- non-crystalline N18.18O45.45Si36.36, oxygen monovacancy (V_O), mean of the individual site values, E_F at the valence band top, Δμ = 0 relative to the O2 molecule: r2SCAN (remark: the same calculation in HSE06 failed its lab check in oxides; a learned potential made the glass) formation energy (charge +2) 5.09 eV, formation energy (charge +1) 5.42 eV, formation energy (charge 0) 5.18 eV, formation energy (charge -1) 9.17 eV, formation energy (charge -2) 12.66 eV